First-principles data

tetragonal SnO2 (100) with a SiO2 (001) (I-42d) overlayer by r²SCAN+rVV10 with HSE06 band edges → ΔEv (SiO2 relative to SnO2) -0.475 eV, ΔEc (SiO2 relative to SnO2) 4.50 eV